compound	space group	method	remark	magnetic moment [μB/formula unit]
Sc6In2O	Fm-3m	r2SCAN	-	3.80
Mn3Co3Ga2	P-4m2, no. 115	PBEsol	-	11.07
tetragonal SiS2	-	r2SCAN	-	0.00
Mg2Al2MnS6	C2/m, no. 12	r2SCAN	another spin order may be lower	5.00
LiLa7Ta7IO32	P1, no. 1	r²SCANh	-	0.00
Al2TiSnO6	P-3, no. 147	r²SCAN+rVV10	-	0.00
PaPu4O10	I4/m, no. 87	r2SCAN	-	17.00
ThFe2Si2	I4/mmm, no. 139	r2SCAN	-	0.00